DFT results

Q: What does r2SCAN+U give for AlVWO6 (P-31c)?
A: The energy separation to the next valence band of the same spin is 0.11 eV.